[DFT (r2SCAN)] Mo2Nb5Ti5 (space group C2/m): density of states at the Fermi energy = 1.27 per eV per atom
[r²SCAN+U] Fe5V14O32 (space group P1): density of states at the Fermi energy = 0.13 per eV per atom
[DFT (r2SCAN)] Ag6ZrMg5 (space group Immm): density of states at the Fermi energy = 0.41 per eV per atom
[DFT (r2SCAN)] AlZn3Ni12 (space group P4/mmm): density of states at the Fermi energy = 0.63 per eV per atom
[DFT (r2SCAN)] Ga4ZnCa5 (space group P4/mmm): density of states at the Fermi energy = 0.46 per eV per atom
[DFT (r2SCAN)] AgRh5Y6 (space group Immm): density of states at the Fermi energy = 0.52 per eV per atom
[DFT (r2SCAN)] Zr5Fe2Pd (space group I4/mcm): density of states at the Fermi energy = 0.93 per eV per atom
[DFT (r2SCAN)] AlZn8Cu2 (space group C2/m): density of states at the Fermi energy = 0.26 per eV per atom
[DFT (r2SCAN)] BiSn2Pd8 (space group Immm): density of states at the Fermi energy = 0.38 per eV per atom
[DFT (r2SCAN)] Y3NiPt2Sn3 (space group P-62m): density of states at the Fermi energy = 0.28 per eV per atom
[DFT (r2SCAN)] YPd4Sn3 (space group Pm): density of states at the Fermi energy = 0.37 per eV per atom
[DFT (r2SCAN)] Li3Pt2Si (space group I41/amd): density of states at the Fermi energy = 0.25 per eV per atom
[DFT (r2SCAN)] Y3ZnAl2 (space group P-3m1): density of states at the Fermi energy = 0.47 per eV per atom
[DFT (r2SCAN)] GaAg3Ba (space group Imma): density of states at the Fermi energy = 0.37 per eV per atom
[DFT (r2SCAN)] ZnAu2AgBa (space group I-4m2): density of states at the Fermi energy = 0.46 per eV per atom
[DFT (r2SCAN)] Al4Ca3Si6 (space group P-3m1): density of states at the Fermi energy = 0.12 per eV per atom
[DFT (r2SCAN)] Pt2TaTi (space group Cmmm): density of states at the Fermi energy = 0.50 per eV per atom
[DFT (r2SCAN)] Pt5CuZn6 (space group P2/m): density of states at the Fermi energy = 0.20 per eV per atom
[DFT (r2SCAN)] Zr3TiCu2 (space group P4/mmm): density of states at the Fermi energy = 0.99 per eV per atom
[r²SCAN+rVV10] RhSr4Br3 (space group P2/c): density of states at the Fermi energy = 0.22 per eV per atom
[r²SCAN+rVV10] Sn2La5OSe (space group P4/mmm): density of states at the Fermi energy = 0.61 per eV per atom
[DFT (r2SCAN)] Sc6Ge2PSe3 (space group C2/m): density of states at the Fermi energy = 0.20 per eV per atom
[DFT (r2SCAN)] Ca3Ni4Sn2 (space group C2/m): density of states at the Fermi energy = 0.57 per eV per atom
[DFT (r2SCAN)] Co9ThSi2 (space group I41/amd): density of states at the Fermi energy = 0.68 per eV per atom